Fe3CrO6 (Ia-3) was studied in r2SCAN+U, where its calculated bandgap energy equals 2.0 eV. CaLaCrTiO6 (Pc) was studied in r2SCAN+U, where its paramagnetic Curie–Weiss temperature equals -65 K. Within DFT (r2SCAN), HfZr4C4 (C2/m) is found to have a volume of 14 A^3/atom. Within r2SCAN+rVV10, SiAsS3 (C2/m) is found to have an elastic stiffness constant C46 of 6.5 GPa. TaCoRuCu (Pmmm) was studied in DFT (r2SCAN), where its elastic stiffness constant C11 equals 281 GPa, its elastic stiffness constant C12 equals 216 GPa, its elastic stiffness constant C13 equals 175 GPa, its elastic stiffness constant C22 equals 350 GPa, its elastic stiffness constant C23 equals 157 GPa and its elastic stiffness constant C33 equals 323 GPa. Ag2Co2F7 (I4_1/amd) was studied in r2SCAN+U, where its DOS at the Fermi level equals 0.50 per eV per atom. Within r2SCAN+rVV10, KGdGeS4 (P2_1) (at 600 K) is found to have a median v_g of heat-carrying phonons along the κ_max direction of 1.8 km/s and a median phonon lifetime (heat-carrying modes, κ_max direction) of 3.6 ps. the germanium-I(110) surface (top layer half a layer of Ge, then Ge, from the bulk band edges) was studied in hybrid DFT (HSE06), where its E_vac − E_VBM equals 5.0 eV. In the lab, Ge (Fd-3m) shows a surface ionisation energy of 4.8 eV (300 K, photoelectric threshold). Ce4CuPt3In2 (Amm2) was studied in DFT (PBEsol), where its calculated bandgap energy equals 0.0 eV. Ag2AsPSe4 (P1) was studied in r2SCAN with spin–orbit coupling, where its S_undoped(900 K) equals -217 μV K⁻¹. Within r2SCAN+U+rVV10, CaCoCl4 (Cmcm) is found to have an electron occupation of the 3d subshell per cobalt atom of 7.2, a barycentre of the filled part of the Co 3d band referenced to the valence band edge E_v of -3.01 eV, an electron occupation of the 3p subshell per chlorine atom of 5.7 and a barycentre of the filled part of the Cl 3p band referenced to the valence band edge E_v of -1.95 eV. Y2NiRh4B4 (Fmmm) was studied in DFT (r2SCAN), where its small-sphere absorption in water over the 400–700 nm range equals 18 μm²/μm³ and its small-sphere absorption in water over the 700–1350 nm range equals 4.9 μm²/μm³. Within r2SCAN with spin–orbit coupling, monoclinic silver orthovanadate (remark: The undoped crystal's own electrons and holes change the coefficient by 10 μV/K or more up to 10¹⁸ per cm³ at 900 K, and the second set's often at heavier doping and lower temperature too. Those values hang on the gap, and on giving electrons and holes the same relaxation time. r2SCAN usually makes a gap too narrow. HSE06 gives these bands a gap of 2.03 eV) is found to have an intrinsic electrical conductivity divided by the relaxation time at 600 K of 0.00015 ×10¹⁸ per Ω m s and an intrinsic electrical conductivity divided by the relaxation time at 900 K of 0.011 ×10¹⁸ per Ω m s. Within r2SCAN with spin–orbit coupling, NiPtAg2 (P4mm) is found to have an orbital moment per Ni atom (M ∥ c) of 0.053 μ_B and an orbital moment μ_L of Pt with magnetisation parallel to [110] of 0.087 μ_B. Within DFT (r2SCAN), dimanganese arsenide (Mn2As) (Pnma) is found to have a magnetic moment at the As site of 0.04 μ_B. Within DFT (r2SCAN), PuPd2GeSi (I4mm) is found to have a plutonium 6d density of states at the Fermi energy per eV per plutonium atom of 0.59, a plutonium 5f density of states at the Fermi energy per eV per plutonium atom of 2.00, a palladium 4d density of states at the Fermi energy per eV per palladium atom of 0.35, a germanium 4s density of states at the Fermi energy per eV per germanium atom of 0.037, a germanium 4p density of states at the Fermi energy per eV per germanium atom of 0.36 and a silicon 3p density of states at the Fermi energy per eV per silicon atom of 0.34. rhombohedral germanium telluride (11-20) grown on orthorhombic dicalcium silicide (011) was studied in r2SCAN+rVV10, where its work of separation per unit area equals 1.64 J m⁻², its minimum distance across the interface d_min equals 2.34 Å and its interface dipole potential equals 2.40 eV. Within MACE-MPA-0 (machine-learned potential), lead metaniobate (PbNb2O6) (C2/m) is found to have a bulk modulus K of 91 GPa. CuPtSbSe3 (P2_12_12_1) was studied in DFT (r2SCAN), where its unsigned quadrupole coupling constant (QCC) of Sb equals 221 MHz and its highest nuclear quadrupole resonance frequency of antimony equals 61.7 MHz. Within DFT (r2SCAN), Sb7O5F11 (C2) is found to have an electron occupation of the 5s subshell per antimony atom of 1.6, a barycentre of the filled part of the Sb 5s band referenced to the valence band edge E_v of -5.32 eV, an electron occupation of the 5p subshell per antimony atom of 1.3, a barycentre of the filled part of the Sb 5p band referenced to the valence band edge E_v of -3.32 eV, an electron occupation of the 2p subshell per oxygen atom of 5.0 and a barycentre of the filled part of the O 2p band referenced to the valence band edge E_v of -2.80 eV. Cd3Zn13O2S14 (P-4m2) was studied in hybrid DFT (HSE06), where its calculated bandgap energy equals 1.4 eV. Within DFT (r2SCAN), SrMgAg (Pnma) is found to have a mean Bader charge on strontium atoms of 1.28 e, a mean Bader charge on magnesium atoms of 1.00 e and a mean Bader charge on silver atoms of -2.28 e. Within DFT (r2SCAN), Mg3Hf2NbN6 (C2/m) is found to have a small-sphere absorption in water over the 400–700 nm range of 2.4 μm²/μm³ and a small-sphere absorption in water over the 700–1350 nm range of 12 μm²/μm³. MnCr2F8 (I-42m) was studied in r2SCAN+U, where its electron occupation of the 3d subshell per manganese atom equals 5.1, its barycentre of the filled part of the Mn 3d band referenced to the valence band edge E_v equals -1.40 eV, its electron occupation of the 3d subshell per chromium atom equals 3.8, its barycentre of the filled part of the Cr 3d band referenced to the valence band edge E_v equals -2.34 eV, its electron occupation of the 2p subshell per fluorine atom equals 5.6 and its barycentre of the filled part of the F 2p band referenced to the valence band edge E_v equals -3.95 eV. Within DFT (r2SCAN), Eu2(C2O4)(HPO3)2·4H2O (P-1) is found to have a main component V_zz of the EFG tensor at C of 3.83 ×10²¹ V/m², a η_Q(C) of 0.29, a main component V_zz of the EFG tensor at P of 2.46 ×10²¹ V/m² and a η_Q(P) of 0.84. ZrTaSe4 (C2/m) was studied in r2SCAN+rVV10, where its unscreened free-electron (Drude) plasma energy equals 3.43 eV, its lowest principal unscreened plasma frequency equals 1.14 eV, its lowest plasmon excitation energy equals 19.85 eV, its total solar absorptance of an opaque surface equals 61 %, its luminous transmittance T_lum for a 10 nm thin film equals 49 % and its width of the energy range where the principal components of Re ε differ in sign equals 0.46 eV. Within DFT (r2SCAN), NaBrF2 (P6_3/mmc) is found to have an electron occupation of the 4p subshell per bromine atom of 4.5, a barycentre of the filled part of the Br 4p band referenced to the valence band edge E_v of -1.88 eV, an electron occupation of the 2p subshell per fluorine atom of 5.5 and a barycentre of the filled part of the F 2p band referenced to the valence band edge E_v of -4.14 eV. Within DFT (r2SCAN), CaMg3In2 (C2/m) is found to have a bulk modulus K of 39 GPa. Within DFT (r2SCAN), UCoSiC (P4/nmm) is found to have a total magnetic moment per atom of 0.0 μB per atom. Tl4NpSe4 (C2/m) was studied in r2SCAN+rVV10 shifted to the HSE06 gap, where its calculated absorption edge offset above E_g equals 0.58 eV, its E_onset (direct absorption, α = 10/μm) equals 2.71 eV, its direct optical absorption coefficient α at λ = 589 nm equals 4.5 per μm and its ideal solar conversion efficiency of a 0.5 micron thick PV cell without phonon-assisted absorption equals 16.7 %. Ta2AlC MAX phase (P63/mmc) was studied in r2SCAN, Reuss's bound at 300 K, where its bulk modulus K equals 201 GPa. Experimentally, it has a bulk modulus of 251 GPa (MAX phase). Within DFT (r2SCAN), MgIrSn (P4/nmm) is found to have a perceptual lightness L* of 74, an a* value of 2, a CIE 1976 b* coordinate of 5 and a CIELAB chroma C* of 6.